First-principles data

crystal, space group, case, theory, surface semilocal EA [eV], E_vac − E_VBM (semilocal DFT) [eV]
Sb2Te2S, Pnma, (100) surface, r²SCAN+rVV10, 4.32, 4.76
GeSi₁₁C₁₂, #6, (010)-oriented surface, r²SCAN+rVV10, 3.41, 5.92
YVO4, I41/amd, (100) surface, r2SCAN, 4.52, 7.96